DFT results

Q: What does phonons alone in PBEsol, at 300 K give for LuScIr$_{2}$ intermetallic [#225]?
A: The mean free path of electrons at 300 K is 60.6 nm.